DFT results

| Compound | Symmetry | Theory | Plasma frequency [eV] | Rms Fermi velocity [×10⁵ m/s] | Resistivity times mean free path [×10⁻¹⁶ Ω m²] | Lowest plasma frequency [eV] | Highest plasma frequency [eV] | Resistivity times mean free path along best axis [×10⁻¹⁶ Ω m²] |
|---|---|---|---|---|---|---|---|---|
| hexagonal LaCuGa | P6<sub>3</sub>/mmc | r²SCAN | 3.70 | 3.87 | 16.2 | 3.42 | 3.83 | 15.7 |